Calculated properties

DFT (r2SCAN) run on Ti3W2B4 (space group Immm) finished: unit cell volume (Z = 2) = 198.0 Å³